Calculated properties

double perovskite NiSr2TeO6 (C2/m) was studied in r2SCAN+U, where its average Bader charge of Sr equals 1.64 e, its average Bader charge of Ni equals 1.41 e, its average Bader charge of Te equals 3.43 e and its average Bader charge of O equals -1.35 e.
Within r2SCAN+U, PuAgTlCl5 (C2/c) is found to have an average Bader charge of Tl of 0.79 e, an average Bader charge of Ag of 0.61 e, an average Bader charge of Pu of 2.07 e and an average Bader charge of Cl of -0.69 e.